{"compound": "La3Zn2Ga", "space_group": "P4/mmm, #123", "system": "(100) in-plane biaxial strain of -1.5%", "method": "BLYP", "N(E) within ~0.2 eV of EF [states/eV per atom]": 1.156, "ΔE vs. the undeformed cell [meV atom⁻¹]": 2.549, "avg. in-plane stress (+ = tension) [GPa]": -0.929}
{"compound": "NdTe2Se", "space_group": "Cmcm", "method": "r²SCAN+rVV10", "ε″ (interband, 3 eV)": 3.2, "ε″ (interband, 5 eV)": 10}
{"compound": "NbMnNi14", "space_group": "P4/mmm", "method": "r2SCAN", "average volume per atom [A^3/atom]": 11.1}
{"compound": "MnSb2O6Te", "space_group": "C2/c, #15", "method": "HSE06", "calculated bandgap energy [eV]": 3.22}
{"compound": "GaAs(110) on BP(110)", "method": "r²SCAN+rVV10", "ideal work of separation (W_sep) [J m⁻²]": 1.58, "minimum atom–atom distance between film and substrate [angstrom]": 2.06, "dipole potential step across the interface [eV]": -0.95}
{"compound": "ordered YTe0.5Se0.5", "space_group": "P63/mmc, #194", "method": "r²SCAN+rVV10", "zz component of the Y electric-field-gradient tensor in its principal axis system [×10²¹ V/m²]": -1.12, "EFG asymmetry parameter η at the Y site": 0.00, "zz component of the Te electric-field-gradient tensor in its principal axis system [×10²¹ V/m²]": 6.70, "EFG asymmetry parameter η at the Te site": 0.00, "zz component of the Se electric-field-gradient tensor in its principal axis system [×10²¹ V/m²]": -0.19, "EFG asymmetry parameter η at the Se site": 0.00}
{"compound": "Rb4Y3PaS8", "space_group": "R-3m, #166", "method": "r²SCAN+rVV10", "average volume per atom [A^3/atom]": 27.1}
{"compound": "Hf3RuN", "space_group": "Cmcm, #63", "method": "r2SCAN", "ωp [eV]": 2.68, "vF,rms [×10⁵ m/s]": 2.27, "product of resistivity and mean free path [×10⁻¹⁶ Ω m²]": 17.5, "lowest Drude plasma frequency [eV]": 1.72, "highest plasma frequency ωp in any direction [eV]": 3.52, "resistivity scaling figure of merit ρλ for the best axis [×10⁻¹⁶ Ω m²]": 11.0}
{"compound": "RhS2O6F2", "space_group": "P-1, #2", "method": "r²SCAN+rVV10 and HSE06", "high-frequency dielectric constant": 2.58, "phonon contribution to the static permittivity": 1.32, "index of refraction": 1.60, "linear birefringence": 0.152, "sub-bandgap reflectance": 0.054, "high-frequency polarizability α∞ [Å³ per formula unit]": 12.0}
{"compound": "P63/mmc Ta2GaC(0001) on P-3m1 Hf2N2S(0001)", "method": "r²SCAN+rVV10", "remark": "this method failed a lab check: work of separation", "ideal work of separation (W_sep) [J m⁻²]": 3.28}
{"compound": "C22H18CuN10O14S4", "space_group": "P-1", "system": "(1-10) surface, ending in O over half a plane of O2N2H2, H, C2O and N", "method": "r²SCAN+rVV10", "magnetic moment within the atomic spheres of the uppermost Cu atoms [Bohr magnetons]": 0.66}
{"compound": "Ba2Sc2(B2O5)(BO3)2", "space_group": "C2/c, #15", "system": "N atom occupying an O lattice site, 4e (0, 0.58, 0.25), under optimal growth conditions for forming this defect", "method": "r²SCAN with HSE06 band edges", "defect formation energy E^f for a mid-gap Fermi level [eV]": 1.72}
{"compound": "AgCoPO4", "space_group": "P-1, #2", "method": "r²SCAN+U", "stiffness coefficient c24 [GPa]": 15.7, "stiffness coefficient c25 [GPa]": -5.3, "stiffness coefficient c26 [GPa]": 3.9, "stiffness coefficient c34 [GPa]": 17.1, "stiffness coefficient c35 [GPa]": -5.0, "stiffness coefficient c36 [GPa]": -0.7}
{"compound": "In3Ga3SSe5", "space_group": "Cm, #8", "system": "under biaxial strain of +1.5% in the (001) plane, other dimensions fixed", "method": "r²SCAN+D3(BJ)", "remark": "without LO-TO splitting", "highest-frequency Γ mode without LO–TO splitting [1/cm]": 317}
{"compound": "Ra2YUO6", "space_group": "I4/m, #87", "method": "HSE06", "calculated smallest direct band-gap energy Eg,dir [eV]": 4.05}
{"compound": "Ti2PtAuAl2", "space_group": "P-6m2, #187", "system": "(10-12) face, terminated by AuAl over Ti", "method": "r2SCAN", "work function [eV]": 4.29}
{"compound": "Ag2Ga3Sn", "space_group": "Cmcm", "method": "r2SCAN", "product of resistivity and electron mean free path along the least favourable axis [×10⁻¹⁶ Ω m²]": 16.5}
{"compound": "Be4Te3Se", "space_group": "P-4m2", "system": "Te vacancy, site 2f at 0.5 0.5 0.26", "method": "DD-RSH-CAM", "remark": "further charges may be stable", "(2+/+) defect level above the top of the valence band [eV]": 1.48, "(2+/+) defect level below the bottom of the conduction band [eV]": 1.43, "(+/0) defect level above the top of the valence band [eV]": 1.60, "(+/0) defect level below the bottom of the conduction band [eV]": 1.30}
{"compound": "CuAuAl2Se4", "space_group": "I-42m, #121", "method": "r²SCAN shifted to the HSE06 gap", "n⊥c (λ = 589 nm)": 2.77, "index of refraction along c at a wavelength of 589 nm": 3.02}
{"compound": "FeCo3Al2", "space_group": "P4/mmm, #123", "method": "HSEsol", "calculated bandgap energy [eV]": 0.00}
{"compound": "double perovskite Ba2DySbO6", "system": "free holes", "method": "HSE06", "maximum PF/τ at room temperature [×10¹⁰ W/(m K² s)]": 34, "maximum PF/τ at 600 K [×10¹⁰ W/(m K² s)]": 59, "maximum PF/τ at 900 K [×10¹⁰ W/(m K² s)]": 70}
{"compound": "C19H20O", "space_group": "Cmc21, #36", "method": "r²SCAN+rVV10", "distance between the nearest carbon and hydrogen atoms [angstrom]": 1.08, "distance between the nearest carbon and oxygen atoms [angstrom]": 1.22, "dNN(C–C) [angstrom]": 1.39}
{"compound": "Pb3S4", "space_group": "Pbam, #55", "method": "HSE06", "calculated bandgap energy [eV]": 0.48}
{"compound": "NaPrTe2", "space_group": "Fd-3m", "method": "DD-r²SCANH", "remark": "4f levels left out", "calculated bandgap energy [eV]": 1.99}